r2SCAN gives Lu₃PbC₂ in P6₃/mmc, no. 194 a surface energy of the lowest termination of the easiest face at the C-rich limit of 0.69 J/m² and a work function of the lowest termination of the easiest face at the C-rich limit of 3.38 eV.